[RPA@r2SCAN] hexagonal tantalum ruthenium silicide (TaRuSi) [P-6m2, hexagonal]: E_form = -0.50 eV/atom